Calculated properties

| Formula | Symmetry | Method | Result |
|---|---|---|---|
| CaBi6V4O20 | P-1 | r2SCAN+U | cell volume (31 atoms) 454.8 Å³; volume per atom 14.67 Å³ |
| Rb2Pb3Cl8 | C2/m | r2SCAN+rVV10 | unit cell volume (26 atoms) 934.2 Å³ |
| NbVB2 | Pmc21 | r2SCAN+SOC | cell volume V (8 atoms) 82.32 Å³ |
| Ba3SrO4 | Cmmm | r2SCAN+rVV10 | cell volume V 320.4 Å³; number of atoms in the cell 16 |
| Cd3Ga | Cmcm | PBEsol | unit cell volume (16 atoms) 330.7 Å³ |
| C12H4N2Te2 | P-1 | r2SCAN+D3(BJ) | unit cell volume 557.0 Å³; number of formula units Z 2 |
| SrAl2SnO6 | R32 | SevenNet-l3i5 (machine-learned potential) | volume of the unit cell (hexagonal axes, 30 atoms) 322.3 Å³ |
| NaBiS2 (sodium bismuth disulfide) | R-3m | optB88-vdW | unit-cell volume (hexagonal axes) 294.5 Å³; number of formula units Z 3; volume per atom 24.54 Å³ |
| Sr2HfZrO6 | P4/mbm | MACE-MPA-0 (machine-learned potential) | cell volume 283.6 Å³; number of formula units Z 2; volume per atom 14.18 Å³ |
| LaBi2O4Cl | P4/mmm | HSE06+D3 | unit cell volume (8 atoms) 135.8 Å³ |
| SnCuO2 | P4mm | optB88-vdW | conventional cell volume 61.19 Å³; number of formula units Z 1 |
| Zr3Fe2Cu | Cmmm | PBEsol | unit cell volume 189.2 Å³; number of formula units Z 2; volume per atom 15.77 Å³ |
| Zr2Co | I4/mcm | revTPSS | cell volume (Z = 4) 214.6 Å³ |
| Ta2FeB2 | Cmmm | r²SCAN | unit cell volume (10 atoms) 113.3 Å³ |
| ellisite (Tl3AsS3) | R3m | PET-MAD-S 1.6 (machine-learned potential) | cell volume (hexagonal axes) 584.0 Å³; number of formula units Z 3 |
| Fe3CoPt3Ni5 | Pmm2 | r²SCAN | volume of the conventional unit cell (Z = 1) 147.4 Å³; volume per atom 12.29 Å³ |
| Nb4N5 | I4/m | r²SCAN | unit-cell volume (18 atoms) 202.5 Å³ |
| GaAlP2 | Pmc2_1 | PBE+D3 | cell volume 164.1 Å³; number of formula units Z 2; volume per atom 20.52 Å³ |
| Ga7N4P3 | R3m | PBEsol | unit-cell volume (hexagonal axes, Z = 3) 622.4 Å³ |
| In2SeS | P-6m2 | PBE+D3(BJ) | volume of the unit cell 222.5 Å³; number of formula units Z 2 |
| Mn3In2O8 | C2/m | r2SCAN+U | cell volume 312.8 Å³; number of formula units Z 2 |
| CaAuAs | P6_3mc | SevenNet-l3i5 (machine-learned potential) | unit cell volume 137.2 Å³; number of formula units Z 2 |
| 4H-germanium | P6_3/mmc | PBE | unit cell volume 190.7 Å³; number of atoms in the cell 8; volume per atom 23.84 Å³ |
| half-Heusler LuPtBi | F-43m | BEEF-vdW | volume of the conventional unit cell (12 atoms) 304.6 Å³; volume per atom 25.38 Å³ |